With HSE06+SOC, we obtain for the interface of In$_{x}$Ga$_{1-x}$P (x = 0.875) with GaAs$_{1-x}$P$_{x}$ (x = 0.375) on Al$_{0.1875}$Ga$_{0.8125}$As(001) an electron barrier from the first layer into the second of 0.325 eV, a hole barrier from the first layer into the second of -0.220 eV, a computed first layer's gap of 1.492 eV and a computed second layer's gap of 1.597 eV. Calculations on BiGaO3/BiAlxLu1−xO3 (x = 0.5), strained to BiGaO3 (001) with a dielectric-dependent hybrid+SOC (remark: this method failed a lab check: barrier for electrons) yield an electron barrier from the first layer into the second of 0.172 eV. With HSE06+SOC, we obtain for the interface of In$_{x}$Ga$_{1-x}$As (x = 0.5) with In$_{x}$Al$_{1-x}$P (x = 0.8125) on In$_{0.375}$Ga$_{0.625}$As(001) an electron barrier from the first layer into the second of 0.510 eV, a hole barrier from the first layer into the second of 0.594 eV, a computed first layer's gap of 0.708 eV and a computed second layer's gap of 1.81 eV. With HSE06+SOC, we obtain for Si/Si0.84375Ge0.15625 on Si0.5Ge0.5(001) an electron barrier from the first layer into the second of 0.127 eV, a hole barrier from the first layer into the second of -0.071 eV, a computed first layer's gap of 0.793 eV and a computed second layer's gap of 0.849 eV. Calculations on In0.3125Ga0.6875Sb/In0.3125Al0.6875As0.125Sb0.875 on AlSb(110) with HSE06+SOC yield an electron barrier from the first layer into the second of 0.597 eV, a hole barrier from the first layer into the second of 0.396 eV, a computed first layer's gap of 0.331 eV and a computed second layer's gap of 1.324 eV. With HSE06+SOC, we obtain for the interface of InAs$_{1-x}$P$_{x}$ (x = 0.8125) with In$_{x}$Ga$_{1-x}$As (x = 0.3125) on InP(001) an electron barrier from the first layer into the second of -0.193 eV, a hole barrier from the first layer into the second of -0.384 eV, a computed first layer's gap of 1.166 eV and a computed second layer's gap of 0.589 eV. Calculations on the interface of BaSnO$_{3}$ with LaSc$_{x}$Y$_{1-x}$O$_{3}$ (x = 0.5) on BaSnO$_{3}$(001) with a dielectric-dependent hybrid+SOC (remark: this method failed a lab check: barrier for electrons) yield an electron barrier from the first layer into the second of 4.012 eV. Calculations on the interface of Cd$_{x}$Mg$_{1-x}$Se (x = 0.1875) with Hg$_{x}$Cd$_{1-x}$S (x = 0.25) on InP(001) with HSE06+SOC yield an electron barrier from the first layer into the second of -1.200 eV, a hole barrier from the first layer into the second of -0.210 eV, a computed first layer's gap of 3.011 eV and a computed second layer's gap of 1.602 eV. With HSE06+SOC, we obtain for the interface of Ge with Al$_{x}$Ga$_{1-x}$As (x = 0.0625) on Ge(110) (remark: this method failed a lab check: barrier for electrons) an electron barrier from the first layer into the second of 0.034 eV. With HSE06+SOC, we obtain for the interface of MgS with Cd$_{x}$Mg$_{1-x}$S (x = 0.375) on GaAs(110) an electron barrier from the first layer into the second of -0.667 eV, a hole barrier from the first layer into the second of -0.490 eV, a computed first layer's gap of 4.532 eV and a computed second layer's gap of 3.375 eV. Calculations on CdS0.625Se0.375/ZnS0.3125Te0.6875 on InP(001) with HSE06+SOC yield an electron barrier from the first layer into the second of 0.954 eV, a hole barrier from the first layer into the second of -0.937 eV, a computed first layer's gap of 1.736 eV and a computed second layer's gap of 1.752 eV. With HSE06+SOC, we obtain for the interface of In$_{0.0625}$Al$_{0.4375}$Ga$_{0.5}$N with GaN on GaN(10$\bar{1}$0) an electron barrier from the first layer into the second of -0.269 eV, a computed first layer's gap of 3.730 eV and a computed second layer's gap of 3.222 eV. In the lab, the interface of AlAs with GaAs (zincblende) shows a valence band offset of 0.55 eV (GaAs's edge is the higher). In the lab, the interface of GaAs with AlAs shows a conduction band offset of 0.29 eV (AlAs's edge is the higher, 300 K). With HSE06+SOC, we obtain for the interface of AlAs with GaAs on AlAs(001) an electron barrier from the first layer into the second of -0.118 eV, a hole barrier from the first layer into the second of -0.603 eV, a computed first layer's gap of 1.992 eV and a computed second layer's gap of 1.271 eV. With HSE06+SOC, we obtain for the interface of GaAs$_{0.6875}$P$_{0.25}$Sb$_{0.0625}$ with MgS$_{1-x}$Se$_{x}$ (x = 0.1875) on Ge(110) (remark: this method failed a lab check: barrier for electrons) an electron barrier from the first layer into the second of 0.401 eV. Calculations on the interface of β-Al$_{0.5}$In$_{0.25}$Ga$_{1.25}$O$_{3}$ with β-Al$_{1.5}$In$_{0.25}$Ga$_{0.25}$O$_{3}$ on β-Al$_{0.5}$In$_{0.25}$Ga$_{1.25}$O$_{3}$(001) with a dielectric-dependent hybrid+SOC yield an electron barrier from the first layer into the second of 0.644 eV, a computed first layer's gap of 5.11 eV and a computed second layer's gap of 6.15 eV. Calculations on β-Al0.25Ga1.75O3/β-Al0.75Ga1.25O3 on β-Al0.25Ga1.75O3(010) with a dielectric-dependent hybrid+SOC yield an electron barrier from the first layer into the second of 0.535 eV, a computed first layer's gap of 5.310 eV and a computed second layer's gap of 5.848 eV. Calculations on the interface of K$_{x}$Ag$_{1-x}$TaO$_{3}$ (x = 0.5) with NaNbO$_{3}$ on K$_{0.5}$Ag$_{0.5}$TaO$_{3}$(001) with a dielectric-dependent hybrid+SOC (remark: this method failed a lab check: barrier for electrons) yield an electron barrier from the first layer into the second of -0.436 eV. With HSE06+SOC, we obtain for Zn0.0625Cd0.9375Se/Cd0.625Mg0.375Se on Zn0.125Cd0.875Se(001) an electron barrier from the first layer into the second of 0.402 eV, a hole barrier from the first layer into the second of 0.271 eV, a computed first layer's gap of 1.41 eV and a computed second layer's gap of 2.08 eV. With HSE06+SOC, we obtain for Zn0.4375Cd0.5625S0.75Te0.25/In0.4375Ga0.5625As0.8125Sb0.1875 on InP(110) (remark: this method failed a lab check: barrier for electrons) an electron barrier from the first layer into the second of -0.143 eV. With HSE06+SOC, we obtain for the interface of Ge with Al$_{0.6875}$Ga$_{0.3125}$P$_{0.625}$Sb$_{0.375}$ on Ge(110) (remark: this method failed a lab check: barrier for electrons) an electron barrier from the first layer into the second of -0.00771 eV. With HSE06+SOC, we obtain for In0.8125Ga0.1875P/In0.3125Al0.6875As on GaAs0.5Sb0.5(001) an electron barrier from the first layer into the second of 0.429 eV, a hole barrier from the first layer into the second of -0.087 eV, a computed first layer's gap of 1.377 eV and a computed second layer's gap of 1.719 eV. Calculations on Al0.9375Ga0.0625As/In0.375Al0.625P on Al0.9375Ga0.0625As(001) with HSE06+SOC yield an electron barrier from the first layer into the second of -0.146 eV, a hole barrier from the first layer into the second of 0.272 eV, a computed first layer's gap of 1.990 eV and a computed second layer's gap of 2.116 eV. With HSE06+SOC, we obtain for the interface of In$_{x}$Ga$_{1-x}$As (x = 0.75) with In$_{0.1875}$Al$_{0.8125}$As$_{0.625}$Sb$_{0.375}$ on InP(001) an electron barrier from the first layer into the second of 1.10 eV, a hole barrier from the first layer into the second of 0.0380 eV, a computed first layer's gap of 0.448 eV and a computed second layer's gap of 1.59 eV. Calculations on the interface of GaAs$_{1-x}$Sb$_{x}$ (x = 0.875) with In$_{x}$Al$_{1-x}$As (x = 0.875) on GaAs$_{0.125}$Sb$_{0.875}$(001) with HSE06+SOC yield an electron barrier from the first layer into the second of -0.612 eV, a hole barrier from the first layer into the second of 0.582 eV, a computed first layer's gap of 0.570 eV and a computed second layer's gap of 0.540 eV. Calculations on Al0.9375Ga0.0625N/Al0.75Ga0.25N on GaN(0001) with HSE06+SOC yield an electron barrier from the first layer into the second of -0.323 eV, a computed first layer's gap of 4.930 eV and a computed second layer's gap of 4.544 eV. With HSE06+SOC, we obtain for AlAs0.875Sb0.125/Al0.5Ga0.5As on In0.4375Al0.5625P(001) an electron barrier from the first layer into the second of 0.328 eV, a hole barrier from the first layer into the second of 0.004 eV, a computed first layer's gap of 1.619 eV and a computed second layer's gap of 1.951 eV. With HSE06+SOC, we obtain for the interface of In$_{0.4375}$Al$_{0.3125}$Ga$_{0.25}$As with In$_{0.375}$Al$_{0.4375}$Ga$_{0.1875}$As on InP(110) an electron barrier from the first layer into the second of 0.131 eV, a hole barrier from the first layer into the second of 0.037 eV, a computed first layer's gap of 1.072 eV and a computed second layer's gap of 1.240 eV. With HSE06+SOC, we obtain for the interface of In$_{x}$Ga$_{1-x}$P (x = 0.3125) with Al$_{x}$Ga$_{1-x}$As (x = 0.75) on GaAs(001) an electron barrier from the first layer into the second of -0.002 eV, a hole barrier from the first layer into the second of 0.002 eV, a computed first layer's gap of 1.960 eV and a computed second layer's gap of 1.961 eV. With a dielectric-dependent hybrid+SOC, we obtain for the interface of Sr$_{0.5}$Pb$_{0.5}$Zr$_{0.75}$Sn$_{0.25}$O$_{3}$ with Ba$_{x}$Sr$_{1-x}$HfO$_{3}$ (x = 0.5) on SrHf$_{0.75}$Ti$_{0.25}$O$_{3}$(001) (remark: this method failed a lab check: barrier for electrons) an electron barrier from the first layer into the second of 0.607 eV. Calculations on the interface of ZnS$_{1-x}$Te$_{x}$ (x = 0.875) with CdS$_{1-x}$Se$_{x}$ (x = 0.4375) on ZnTe(001) with HSE06+SOC yield an electron barrier from the first layer into the second of -1.132 eV, a hole barrier from the first layer into the second of 0.950 eV, a computed first layer's gap of 1.834 eV and a computed second layer's gap of 1.652 eV. Calculations on Zn0.3125Cd0.6875Se/Hg0.4375Zn0.25Mg0.3125S0.5Se0.5 on InP(001) with HSE06+SOC yield an electron barrier from the first layer into the second of -0.185 eV, a hole barrier from the first layer into the second of 0.188 eV, a computed first layer's gap of 1.56 eV and a computed second layer's gap of 1.56 eV. With HSE06+SOC, we obtain for the interface of In$_{0.6875}$Ga$_{0.3125}$As$_{0.875}$Sb$_{0.125}$ with In$_{0.0625}$Al$_{0.25}$Ga$_{0.6875}$Sb on InAs(001) an electron barrier from the first layer into the second of 1.050 eV and a computed second layer's gap of 0.860 eV.